Computed values

K$_{3}$HF$_{2}$ in No. 164 | r²SCAN | crystal density: 2.185 g cm⁻³ | avg. NN distance r$_{NN}$: 2.691 Å | a-axis length: 3.826 Å | lattice constant c: 9.371 Å | mean bond length between the K site and its 6 nearest neighbours: 2.706 Å
ordered PdPtSi$_{0.5}$Ge$_{0.5}$ in No. 156, 2 + 2 superlattice | r²SCAN | crystal density: 12.51 g cm⁻³ | avg. NN distance r$_{NN}$: 2.474 Å | a-axis length: 4.036 Å | lattice constant c: 13.25 Å | Ge–neighbour distance averaged over the 7 closest atoms: 2.510 Å | Si–neighbour distance averaged over the 7 closest atoms: 2.466 Å